ScTeBr in R3m, #160 | r2SCAN+rVV10 | atomic volume 30.5 Å³ per atom